crystal, symmetry, method, remark, magnetic moment [μB per formula unit]
Pd3Fe, I4/mmm, PBE, -, 4.04
Gd3Os, Pnma, r2SCAN, -, 0.00
Ac2CdO4, Pbca, r2SCAN, -, 0.00
RhAu, I41/amd, PBEsol, another spin order may be lower, 0.83
MnP-type platinum monogermanide, Pnma, rev-vdW-DF2, -, 0.00
MnP-type iron monoarsenide, -, r2SCAN, -, 0.00
GdNi3IrB, Cmm2, r2SCAN, -, 6.88
Ni3Zn2Ge4, P-3m1, r2SCAN, -, 0.00